DFT results

| formula | space group | functional | total spin moment [μB/formula unit] |
|---|---|---|---|
| β-MnO<sub>2</sub> | - | DFT-r2SCAN | 0.00 |
| HgZn<sub>26</sub>O<sub>27</sub> | #216 | DFT-HSE06 | 0.00 |